{"formula": "CsNpTeSe", "sg": "R3m", "xc": "DFT-HSE06", "calculated direct gap Eg^dir [eV]": 1.81}
{"formula": "Mg4RhZn3", "sg": "#123", "xc": "DFT-r2SCAN", "average atomic basin volume of magnesium from Bader analysis [Å³]": 5.9, "average atomic basin volume of rhodium from Bader analysis [Å³]": 31.4, "average atomic basin volume of zinc from Bader analysis [Å³]": 25.3}
{"formula": "CaCl2N2", "sg": "#12", "xc": "r2SCAN+rVV10", "Vzz(Ca) [×10²¹ V/m²]": 1.40, "EFG asymmetry parameter η at the Ca site": 0.01, "absolute value of the nuclear quadrupole coupling constant of calcium [MHz]": 1.38, "highest nuclear quadrupole resonance frequency of calcium [MHz]": 0.295, "Vzz(N) [×10²¹ V/m²]": -11.5, "EFG asymmetry parameter η at the N site": 0.00}
{"formula": "AgBCo2O4", "sg": "#121", "xc": "DFT-r2SCAN", "remark": "not the ground state", "V/N [A^3/atom]": 10.3}